Simulation summary

Task: estimate the r2SCAN result for a Ni_Zn center (site 1 of 4) in orthorhombic CdZn7O8 (Amm2, No. 38) (1 in 14).
Answer: calculated maximum gap around the Fermi energy 0.265 eV and calculated energy gap between occupied and unoccupied states 0.265 eV